Calculated properties

With r2SCAN+U, we obtain for CuPdPuO6 (P-1, #2) a net moment of 0.22 μB per atom.
Calculations on TaV5Cr6 (Cmmm) with DFT (r2SCAN) yield a net moment of 0.37 μB per atom.
With DFT (r2SCAN), we obtain for W3In (Fm-3m, #225) a net moment of 0.00 μB per atom.
With r2SCAN+rVV10, we obtain for Cs2EuI4 (I4/mmm, #139) a net moment of 1.00 μB per atom.
Calculations on Rb4Pu3O10 (P21/c) with r2SCAN+U yield a net moment of 0.47 μB per atom.
Calculations on Zr6ZnGa (Pm-3, #200) with DFT (r2SCAN) yield a net moment of 0.00 μB per atom.
Calculations on K2MnCl5 (I4mm, #107) with r2SCAN+U+rVV10 yield a net moment of 0.50 μB per atom.
With DFT (r2SCAN), we obtain for La3Pd4Se (P4/mmm, #123) a net moment of 0.00 μB per atom.
With r2SCAN+U+rVV10, we obtain for Na2PbVCl8 (P2/m) a net moment of 0.00 μB per atom.
With DFT (r2SCAN), we obtain for YNi2Sb (P6_3/mmc, #194) a net moment of 0.09 μB per atom.
With DFT (r2SCAN), we obtain for Fe2Pt3Ag (P4/mmm, #123) a net moment of 1.25 μB per atom.
Calculations on Rb2CeYSe4 (P2/m, #10) with r2SCAN+rVV10 yield a net moment of 0.00 μB per atom.
With DFT (r2SCAN), we obtain for CuNiS2 (Pmn21) a net moment of 0.00 μB per atom.
Calculations on Pt6Co5Si (Cmmm, #65) with DFT (r2SCAN) yield a net moment of 1.00 μB per atom.
With r2SCAN+U, we obtain for KTl2UBr6 (R3, #146) a net moment of 0.30 μB per atom.
Calculations on Eu2FeH6 (Fm-3m, #225) with DFT (r2SCAN) yield a net moment of 1.56 μB per atom.
Calculations on NiInZrS3 (P-1, #2) with DFT (r2SCAN) yield a net moment of 0.17 μB per atom.
Calculations on MnInO3 (P63cm) with r2SCAN+U yield a net moment of 0.27 μB per atom.
With DFT (r2SCAN), we obtain for CsCl-type ruthenium monosilicide (Pm-3m, #221) a net moment of 0.00 μB per atom.
Calculations on Ce3TaO6Br3 (P63/m) with r2SCAN+U yield a net moment of 0.15 μB per atom.
Calculations on PrScSb (I4/mmm, #139) with hybrid DFT (HSE06) yield a net moment of 1.28 μB per atom.
Calculations on CsYHf2O6 (P-31m, #162) with r2SCAN0 yield a net moment of 0.00 μB per atom.
Calculations on Cs2NpO2(SO4)2 (P2_1/c, #14) with DFT (r2SCAN) yield a net moment of 0.07 μB per atom.
With DFT (r2SCAN), we obtain for CeIrH3 (Cmcm) a net moment of 0.19 μB per atom.